First-principles data

* Ni23OsSi8 (P4/mmm): r²SCAN unit cell volume (Z = 1) 338.6 Å³
* Ga4PAs2Sb (I-4): r²SCAN unit cell volume 375.8 Å³, number of formula units Z 2
* La$_{2}$AlSb$_{4}$ (P-4m2): r2SCAN+rVV10 cell volume 205.3 Å³, number of formula units Z 1
* YScAu4 (P4/mmm): r²SCAN unit cell volume (6 atoms) 117.5 Å³
* K$_{2}$NaAlAs$_{2}$ (Ibam): PBE cell volume V (24 atoms) 670.8 Å³
* TiVO$_{3}$ (R3c): r2SCAN+rVV10 (remark: not the ground state) unit cell volume (hexagonal axes, 30 atoms) 307.7 Å³
* Al$_{4}$NSb$_{3}$ (Amm2): LDA unit cell volume 362.8 Å³, number of atoms in the cell 16
* YRuGe (P-62m): r²SCAN unit cell volume 165.0 Å³, number of atoms in the cell 9